B3LYP predicts that beryllium hexaaluminate [P21/c, No. 14] has a conventional cell volume of 1195 Å³ and a number of atoms in the cell of 136. GGA-PBEsol predicts that Ga5AlAs5Sb [P3m1, No. 156] has a conventional cell volume (12 atoms) of 283.9 Å³. HSE06 hybrid DFT predicts that CoPtNiSi3 [R3m] has a conventional cell volume (hexagonal axes, 18 atoms) of 240.7 Å³ and a volume per atom of 13.37 Å³. r2SCAN meta-GGA predicts that CeCo6Ni6B6 [R-3m, No. 166] has a unit cell volume (hexagonal axes, Z = 3) of 570.0 Å³. GGA-PBE predicts that CdCl2-type cobaltous chloride has a volume of the unit cell (hexagonal axes, Z = 3) of 218.5 Å³. r2SCAN meta-GGA gives Nb [Im-3m] a unit cell volume (2 atoms) of 36.05 Å³ and a volume per atom of 18.02 Å³. r2SCAN meta-GGA gives L12 FeNi3 [Pm-3m] a volume of the unit cell of 43.40 Å³ and a number of atoms in the cell of 4. PBEsol+D3(BJ) predicts that wurtzite gallium mononitride has a unit cell volume (Z = 2) of 46.63 Å³.